Calculated properties

formula & symmetry & case & method & remark & result \\
\hline
trigonal La$_{2}$MgS$_{3}$ & P$\bar{3}$m1 & - & r2SCAN & - & product of resistivity and electron mean free path along the least favourable axis 583 ×10⁻¹⁶ Ω m² \\
HfZr2O & Pnna & neutral Zr interstitial, 32-atom cell & r2SCAN & - & largest atomic shift in the host crystal 0.488 Å \\
cubic Ni$_{2}$HfGa & Fm$\bar{3}$m & (1 1 1) face, top layer half a plane of Ga, then Ni & r2SCAN & - & WF 4.87 eV \\
tetragonal CaAg$_{4}$In$_{8}$ & I4/mmm & - & r2SCAN & - & mean net atomic charge of Ca from Bader analysis 1.39 e; mean net atomic charge of Ag from Bader analysis -0.35 e; mean net atomic charge of In from Bader analysis 0.00 e \\
Cs2Rb3KCl6 & C2/m & - & r²SCAN+rVV10 & - & mean net atomic charge of Cs from Bader analysis 0.84 e; mean net atomic charge of Rb from Bader analysis 0.85 e; mean net atomic charge of K from Bader analysis 0.87 e; mean net atomic charge of Cl from Bader analysis -0.85 e \\
CuIn3 & P21/m & (110) surface, 10.6 Å film & HSE06 & doubtful & DOS within ~0.2 eV of E$_{F}$ 0.307 states/eV per atom \\
tetragonal CaSbTe$_{2}$ & P4/mmm & - & r²SCAN+rVV10 & - & mean net atomic charge of Ca from Bader analysis 1.48 e; mean net atomic charge of Sb from Bader analysis 0.27 e; mean net atomic charge of Te from Bader analysis -0.87 e \\
double perovskite lanthanum magnesium titanate & - & substitutional N impurity at the O site (N$_{\mathrm{O}}$), atomic position 4e: 0.26, 0.71, 0.04 & DD-RSH-CAM & further charges may be stable & (3+/2+) triple donor level above the valence band 2.10 eV; (3+/2+) triple donor level below the conduction band 4.13 eV; (2+/0) transition level above the valence band 2.23 eV; (2+/0) transition level below the conduction band 4.01 eV; (0/−) acceptor level above the valence band 2.54 eV; (0/−) acceptor level below the conduction band 3.69 eV \\
orthorhombic CdBe$_{2}$Se$_{3}$ & Fdd2 & substitutional Al impurity at the Be site (Al$_{\mathrm{Be}}$), Wyckoff site 8a, x = 0, y = 0, z = 0.5 & r²SCAN with HSE06 band edges & - & N$_{unpaired}$ (q = +1) 0.00; N$_{unpaired}$ (q = 0) 1; N$_{unpaired}$ (q = -1) 0.00 \\
ilmenite-type zinc metatitanate & - & - & r2SCAN & - & F$_{vib}$ including zero-point energy at 50 K 67 meV atom⁻¹; F$_{vib}$ including zero-point energy at 100 K 66 meV atom⁻¹; F$_{vib}$ including zero-point energy at 200 K 58 meV atom⁻¹; F$_{vib}$ including zero-point energy at 298 K 43 meV atom⁻¹; F$_{vib}$ including zero-point energy at 600 K -40 meV atom⁻¹; F$_{vib}$ including zero-point energy at 1000 K -205 meV atom⁻¹ \\
TiNi$_{3}$/GaN(0001) Schottky contact & - & - & r²SCAN with HSE06 band edges & this method failed its lab check & φ$_{Bn}$ 1.03 eV; φ$_{Bp}$ 2.13 eV \\
tetragonal Fr$_{2}$CrI$_{4}$ & I4/mmm & - & HSE06 & - & calculated E$_{g}$ 0.00 eV \\
tetragonal Ni$_{2}$Rh$_{5}$Pt & I4/mmm & - & r2SCAN & - & Re(ε) at 633 nm -29; imaginary relative permittivity (2nk) at 633 nm 30 \\
I-42d CdSnP2(101) on I-42d AgAlSe2(101) & - & - & r²SCAN+rVV10 & - & ideal work of separation 0.91 J m⁻²; distance between the closest film and substrate atoms 2.45 Å \\
rhombohedral EuRh$_{3}$Ge$_{7}$ & R$\bar{3}$c & - & r2SCAN & - & average QTAIM atomic volume of Eu 17.5 Å³; average QTAIM atomic volume of Rh 18.3 Å³; average QTAIM atomic volume of Ge 16.4 Å³ \\
rhombohedral La$_{2}$Mg$_{2}$Al$_{15}$ & R$\bar{3}$m & - & r2SCAN & - & ε$_{2}$^inter(3 eV) 15; ε$_{2}$^inter(5 eV) 3.9 \\